With BLYP, we obtain for PtPdGeSi (Pm) a cell volume V of 139.0 Å³ and a number of formula units Z of 2.
Calculations on CsF6Rb2Sc (I4/m) with PBEsol yield a cell volume V of 404.4 Å³ and a number of formula units Z of 2.